Crystal & Space group & Theory & Remark & Result \\
\hline
KCaZr$_{2}$F$_{11}$ & P$\bar{1}$ & r2SCAN & - & cell volume V (15 atoms) 248.1 Å³ \\
HfSi$_{2}$O$_{6}$ & C222 & PBEsol & doubtful & cell volume V 305.2 Å³; number of atoms in the cell 18; volume per atom 16.96 Å³ \\